Compound	Symmetry	Functional	Peak center of the strongest Raman line [cm-1]	Percent area of the most intense Raman band	Absolute Raman efficiency of the dominant peak [×10⁻⁹ per cm per sr]	Total Raman scattering efficiency [×10⁻⁹ per cm per sr]	Orientationally averaged clamped-ion permittivity
ScGe2TaO8	I-4m2	r2SCAN	377	26	150	570	4.36